DFT results

Calculations on U2Ir2Tl (P4/mbm) with PET-OMat-S (machine-learned potential) yield a unit cell volume of 211.2 Å³ and a number of atoms in the cell of 10.
With EAM (force field), we obtain for Mo2PtAg (Pmm2) a unit cell volume (Z = 1) of 66.72 Å³ and a volume per atom of 16.68 Å³.
With DFT-PBEsol, we obtain for Mg2N2O7 (C2/m) a unit cell volume of 202.5 Å³, a number of atoms in the cell of 22 and a volume per atom of 9.204 Å³.
Calculations on Na2Au8InAl7 (P1) with DFT (r2SCAN) yield a unit cell volume of 379.3 Å³ and a number of atoms in the cell of 18.
Calculations on CaCrF6 (R-3m) with MACE-MPA-0 (machine-learned potential) yield a unit cell volume (hexagonal axes, 24 atoms) of 302.9 Å³ and a volume per atom of 12.62 Å³.
Calculations on B2 nickel monoaluminide with LAK yield a unit cell volume of 24.06 Å³ and a number of formula units Z of 1.
With DFT (r2SCAN), we obtain for DyPt3Be2 (P6/mmm) a unit cell volume of 88.98 Å³ and a number of formula units Z of 1.
Calculations on Hg3CdS4 (Amm2) with Stillinger-Weber (force field) yield a unit cell volume of 400.9 Å³, a number of formula units Z of 2 and a volume per atom of 25.06 Å³.
With MACE-MPA-0+D3(BJ) (machine-learned potential), we obtain for Ge2H2Cl4 (P21/c) (remark: doubtful: it relaxed to a cell whose proportions differ from the given one's by over 8%) a unit cell volume of 373.1 Å³, a number of formula units Z of 2 and a volume per atom of 23.32 Å³.
With HSEsol, we obtain for dimolybdenum nitride (I41/amd) a unit cell volume of 138.5 Å³, a number of formula units Z of 4 and a volume per atom of 11.54 Å³.
With DFT (r2SCAN), we obtain for Ge3SiO8 (Cmmm) a unit cell volume (24 atoms) of 213.8 Å³.
With DFT (r2SCAN), we obtain for OsIrP (F-43m) a unit cell volume (Z = 4) of 170.9 Å³ and a volume per atom of 14.24 Å³.
Calculations on InGaP2 (P3m1) with BLYP+D3 yield a unit cell volume of 97.07 Å³, a number of atoms in the cell of 4 and a volume per atom of 24.27 Å³.
With DFT-PBE, we obtain for C5Si7 (P3m1) a unit cell volume (Z = 1) of 141.3 Å³.
Calculations on KZn2NpCl8 (R-3) with r2SCAN+U yield a unit cell volume (hexagonal axes, 36 atoms) of 1008 Å³.
Calculations on silicon (Pm-3m) with DFT-PBE yield a unit cell volume of 16.24 Å³ and a number of atoms in the cell of 1.
With r2SCAN+D3, we obtain for orthorhombic perovskite scandium aluminate a unit cell volume (20 atoms) of 183.8 Å³.
Calculations on VPd2Au2 (I4/mmm) with DFT-PBEsol yield a unit cell volume of 151.8 Å³ and a number of atoms in the cell of 10.
Calculations on TaWN2 (P-6) with DFT-PBEsol yield a unit cell volume of 131.8 Å³ and a number of atoms in the cell of 12.
Calculations on LiZrP (Pnma) with DFT (r2SCAN) yield a unit cell volume of 186.7 Å³ and a number of formula units Z of 4.
With DFT (r2SCAN), we obtain for NiRhAl2 (I-4m2) a unit cell volume of 102.5 Å³ and a number of atoms in the cell of 8.
Calculations on hafnium oxide (P42/nmc) with MACE-MPA-0+D3(BJ) (machine-learned potential) yield a unit cell volume (Z = 2) of 66.14 Å³.
With DFT-PBE, we obtain for ZrTi3N4 (Pm-3m) a unit cell volume of 82.66 Å³, a number of formula units Z of 1 and a volume per atom of 10.33 Å³.
With PET-OMat-S (machine-learned potential), we obtain for RbNaMg2Sb2 (P4mm) a unit cell volume of 198.9 Å³, a number of atoms in the cell of 6 and a volume per atom of 33.14 Å³.